| Crystal | Space group | Method | Distance from antimony to the furthest atom in its first coordination sphere [Å] |
|---|---|---|---|
| stibnite diantimony trisulfide | Pnma | HSE06+D3 | 2.823 |